r2SCAN+rVV10 run on Pt2AsP3 (R-3) finished: volume of the unit cell (hexagonal axes) = 580.7 Å³, number of formula units Z = 6